First-principles data

- GaAgTeSe [I212121], element: Ag: r2SCAN, harmonic zero-point energy by r2SCAN 23.1 meV per atom, vibrational entropy at 298 K by r2SCAN 173.2 J/(mol K), mean frequency of Ag's vibrations by r2SCAN 73 cm⁻¹, mean force constant of Ag by r2SCAN 45 N/m
- Al2BeSiN4 [I-4]: r2SCAN, harmonic zero-point energy by r2SCAN 107.3 meV per atom, vibrational entropy at 298 K by r2SCAN 68.0 J/(mol K)
- GdGe26Si26Bi [R3m]: r2SCAN, harmonic zero-point energy by r2SCAN 46.6 meV per atom, vibrational entropy at 298 K by r2SCAN 1420 J/(mol K)
- V2In2O7 [C2/m]: harmonic phonons (r2SCAN, with PBEsol+U's Born charges) zero-point energy by r2SCAN 67.8 meV per atom, vibrational entropy at 298 K by r2SCAN 212 J/(mol K), harmonic heat capacity at 298 K by r2SCAN 208 J/(mol K)
- Hf2Ta2O9 [P2/m]: r2SCAN, harmonic zero-point energy by r2SCAN 67.8 meV per atom, vibrational entropy at 298 K by r2SCAN 263 J/(mol K)